CaIn2S4 (Cccm), at 300 K | DFT-r2SCAN | κL along a in a single 100 nm grain 2.0 W m⁻¹ K⁻¹ | phonon thermal conductivity in the b direction inside one 100 nm grain 0.86 W m⁻¹ K⁻¹ | single-grain lattice thermal conductivity κl (c axis, 100 nm grain) 0.87 W m⁻¹ K⁻¹
Bi2MnRuO8 (bismuth manganese ruthenium oxide) (Cmmm, no. 65), evaluated at temperature T = 300 K | r2SCAN+U (remark: metallic, and in good metals electrons carry most of the heat; the lattice part leaves out scattering by electrons, so may be too high) | κL along a in a single 100 nm grain 5.7 W m⁻¹ K⁻¹ | phonon thermal conductivity in the b direction inside one 100 nm grain 4.8 W m⁻¹ K⁻¹ | single-grain lattice thermal conductivity κl (c axis, 100 nm grain) 6.2 W m⁻¹ K⁻¹
ordered ZnSe0.8S0.2 (P3m1, no. 156), evaluated at temperature T = 300 K | DFT-r2SCAN | κL along a in a single 100 nm grain 6.6 W m⁻¹ K⁻¹ | phonon thermal conductivity in the b direction inside one 100 nm grain 6.6 W m⁻¹ K⁻¹ | single-grain lattice thermal conductivity κl (c axis, 100 nm grain) 3.6 W m⁻¹ K⁻¹
LaCoIrO6 (lanthanum cobalt iridium oxide) (P312, no. 149), evaluated at temperature T = 600 K | r2SCAN+U | κL along a in a single 100 nm grain 2.5 W m⁻¹ K⁻¹ | phonon thermal conductivity in the b direction inside one 100 nm grain 2.5 W m⁻¹ K⁻¹ | single-grain lattice thermal conductivity κl (c axis, 100 nm grain) 2.1 W m⁻¹ K⁻¹
CaZn2Sb2 (P-3m1), at 300 K | r2SCAN+rVV10 | κL along a in a single 100 nm grain 3.0 W m⁻¹ K⁻¹ | phonon thermal conductivity in the b direction inside one 100 nm grain 3.0 W m⁻¹ K⁻¹ | single-grain lattice thermal conductivity κl (c axis, 100 nm grain) 1.2 W m⁻¹ K⁻¹
hexagonal yttrium manganite (P63cm, no. 185), evaluated at temperature T = 300 K | r2SCAN+U | κL along a in a single 100 nm grain 4.8 W m⁻¹ K⁻¹ | phonon thermal conductivity in the b direction inside one 100 nm grain 4.8 W m⁻¹ K⁻¹ | single-grain lattice thermal conductivity κl (c axis, 100 nm grain) 6.8 W m⁻¹ K⁻¹
PtP2O6 (Pmna, no. 53), evaluated at temperature T = 300 K | DFT-r2SCAN | κL along a in a single 100 nm grain 7.2 W m⁻¹ K⁻¹ | phonon thermal conductivity in the b direction inside one 100 nm grain 15 W m⁻¹ K⁻¹ | single-grain lattice thermal conductivity κl (c axis, 100 nm grain) 8.1 W m⁻¹ K⁻¹
olivine-type Mg2SiS4 (Pnma, no. 62), evaluated at temperature T = 600 K | DFT-r2SCAN | κL along a in a single 100 nm grain 1.5 W m⁻¹ K⁻¹ | phonon thermal conductivity in the b direction inside one 100 nm grain 1.9 W m⁻¹ K⁻¹ | single-grain lattice thermal conductivity κl (c axis, 100 nm grain) 2.8 W m⁻¹ K⁻¹
Ni4Ta2O9 (nickel tantalum oxide) (P-3c1, no. 165), evaluated at temperature T = 300 K | r2SCAN+U | κL along a in a single 100 nm grain 4.7 W m⁻¹ K⁻¹ | phonon thermal conductivity in the b direction inside one 100 nm grain 4.7 W m⁻¹ K⁻¹ | single-grain lattice thermal conductivity κl (c axis, 100 nm grain) 3.8 W m⁻¹ K⁻¹
Gd2HfO5 (gadolinium hafnium oxide) (C2/c, no. 15), evaluated at temperature T = 300 K | DFT-r2SCAN | κL along a in a single 100 nm grain 1.8 W m⁻¹ K⁻¹ | phonon thermal conductivity in the b direction inside one 100 nm grain 1.7 W m⁻¹ K⁻¹ | single-grain lattice thermal conductivity κl (c axis, 100 nm grain) 1.6 W m⁻¹ K⁻¹
MnV2O5 (Cmcm), at 600 K | r2SCAN+U | κL along a in a single 100 nm grain 3.7 W m⁻¹ K⁻¹ | phonon thermal conductivity in the b direction inside one 100 nm grain 3.6 W m⁻¹ K⁻¹ | single-grain lattice thermal conductivity κl (c axis, 100 nm grain) 3.8 W m⁻¹ K⁻¹
CaB2C2 (I4/mcm), at 300 K | DFT-r2SCAN | κL along a in a single 100 nm grain 32 W m⁻¹ K⁻¹ | phonon thermal conductivity in the b direction inside one 100 nm grain 32 W m⁻¹ K⁻¹ | single-grain lattice thermal conductivity κl (c axis, 100 nm grain) 9.1 W m⁻¹ K⁻¹